{"formula": "HfP2S8", "sg": "C2/m", "xc": "HSE06", "calculated energy band gap [eV]": 1.73}